Simulation summary

[HSE06] zinc monoxide, F_O-V_Zn: binding energy Eb (positive means attraction) for EF at the VBM = 0.61 eV, binding energy Eb (positive means attraction) for EF at midgap = 1.66 eV, binding energy Eb (positive means attraction) for EF at the CBM = 1.66 eV, binding energy Eb (positive means attraction) for neutral pair from neutral constituents = 3.11 eV